Simulation summary

crystal  space group  method  remark  total magnetic moment [μB/formula unit]
Pd-Ni compound PdNi3  #166  PW91  -  2.28
Ni-Nb-In compound Ni2NbIn  #225  DFT-r2SCAN  -  0.00
Ti-V-Ga compound Ti2VGa  #63  DFT-r2SCAN  -  1.82
NaLi2MoF6  R-3  DFT-r2SCAN  another spin order may be lower  3.0
Fe-Co-Ni compound Fe3Co8Ni2  #12  SCAN+rVV10  another spin order may be lower  23.79
Ba4Ag  P4/nbm  DFT-r2SCAN  -  0.00
Pd-Ni compound Pd2Ni3  #12  DFT-PBE  another spin order may be lower  2.79
Ce2Sc2Si2N  I4/mmm  DFT-PBE  -  2.72
BiNi2ScO6 (bismuth nickel scandium oxide)  #146  r²SCAN+U  -  0.00
KBaPSe4  #62  r²SCAN+rVV10  -  0.00
CaNi4As2 (calcium nickel arsenide)  #136  DFT-r2SCAN  -  0.00
NaSrZrSbO6  F-43m  DFT-r2SCAN  -  0.00
rock-salt cobalt monoxide  #225  B3LYP  in its own antiferromagnetic order  0.00
KCr5S8 (potassium chromium sulfide)  #12  DFT-r2SCAN  -  0.00
CaAlF5  P21/m  DFT-r2SCAN  -  0.00
Sr9Pb3O2 (strontium lead oxide)  #164  DFT-r2SCAN  -  0.00
Th-Ir-Au compound ThIrAu  #139  DFT-r2SCAN  -  0.00
Ag2V2O7 (silver vanadium oxide)  #43  DFT-r2SCAN  -  0.00
Sr4CoTiO8 (strontium cobalt titanium oxide)  #65  r²SCAN+U  -  0.00
BaBiCuF7 (barium bismuth copper fluoride)  #7  DFT-r2SCAN  the magnetic order is undecided  0.00
Cu3Ta7O19 (copper tantalum oxide)  #176  r²SCAN+U  -  0.00
nickel diarsenide (NiAs2)  #15  r²SCAN+rVV10  -  0.00
Fe-Ir compound Fe3Ir  #223  DFT-PBEsol  another spin order may be lower  7.66
LiAlC (lithium aluminum carbide)  #186  DFT-r2SCAN  -  0.00
AgCr2O4  Fd-3m  DFT-r2SCAN  -  5.00
Mg6RhGe2H6  P-3m1  DFT-r2SCAN  -  0.00
Fe-Rh-Zn-Pb compound FeRh4ZnPb2  #123  DFT-PBEsol  another spin order may be lower  3.90
Sc-In-Sn compound Sc6InSn  #123  DFT-r2SCAN  -  4.58
RbNaPdH2  P4/nmm  DFT-r2SCAN  -  0.00
Sr2GaRuO6 (strontium gallium ruthenium oxide)  #225  DFT-r2SCAN  -  0.00
KLi3Al4Se6 (potassium lithium aluminum selenide)  #12  r²SCAN+rVV10  -  0.00
La2CoN3  Immm  DFT-r2SCAN  -  2.13